Calculated properties

Q: What does PET-OMAD-S (machine-learned potential) give for YNi2Si2 in I4/mmm (-1% biaxial strain in the (110) plane)?
A: The lowest zone-center optical phonon frequency (negative if imaginary) is 126.2 cm^-1.

Q: What does r2SCAN give for Mo<sub>4</sub>CrFe<sub>3</sub>Si<sub>4</sub> in Pm (remark: the magnetic order is undecided)?
A: The net spin moment is 0.00 μB/atom.

Q: What does r2SCAN give for ordered Hf<sub>0.25</sub>Zr<sub>0.75</sub>As<sub>0.5</sub>P<sub>0.5</sub> in P3m1 (remark: metallic, and in good metals electrons carry most of the heat)?
A: The bulk-to-shear modulus ratio is 1.65, the longitudinal elastic wave velocity (v<sub>l</sub>) is 5.89 km/s, the transverse speed of sound is 3.41 km/s, the mean sound velocity v<sub>m</sub> is 3.78 km/s, the Debye temperature θ<sub>D</sub> is 420 K and the minimum phonon thermal conductivity is 0.98 W/(m K).

Q: What does r2SCAN+U shifted to the HSE06 gap give for NaTi8O13 in P1?
A: The computed absorption onset relative to the band gap is 0.01 eV, the absorption threshold for vertical transitions at α = 10 μm⁻¹ is 2.02 eV, the direct absorption coefficient at 589 nm is 14 per μm and the ideal solar cell efficiency for a 0.5 μm thick absorber with direct absorption only is 28.5 %.

Task: estimate the r2SCAN+rVV10 result for ordered MgTe<sub>0.25</sub>Se<sub>0.75</sub> in R3m.
Answer: valence-band separation E<sub>v1</sub> − E<sub>v2</sub> 0.00 eV

Task: estimate the r2SCAN result for RbAuO2 in Cmcm.
Answer: bulk modulus K 32 GPa

Task: estimate the r2SCAN+U result for NaSrPuCl<sub>6</sub> in P-31c.
Answer: net spin moment 0.56 μB/atom

Q: What does EAM (force field) give for Fe<sub>4</sub>Pt<sub>5</sub> in I4/mmm?
A: The lowest zone-center optical phonon frequency (negative if imaginary) is 61.57 cm^-1.

Q: What does r2SCAN+rVV10 give for LaPb<sub>3</sub>(100)/IrF<sub>3</sub>(10-11)?
A: The smallest cross-interface atomic separation is 2.23 Å.

Task: estimate the PBEsol result for BaMgBiF in P4/nmm (remark: doubtful).
Answer: average high-frequency dielectric constant 8.748 and static refractive index n(0) averaged over directions 2.958

Task: estimate the HSE06 result for a manganese atom occupying an indium site in In<sub>40</sub>O<sub>60</sub> glass (mean over sites) (remark: this method missed its lab check; a learned potential made the glass; only 2 of 6 sites gave a value).
Answer: vertical defect level above E<sub>v</sub>, charge state +1 to +2 -0.38 eV and vertical (Franck–Condon) +1 → +2 transition level below the CBM 2.43 eV

Task: estimate the rev-vdW-DF2 result for Ga<sub>6</sub>Se<sub>5</sub>S in P3m1.
Answer: bulk modulus K 30 GPa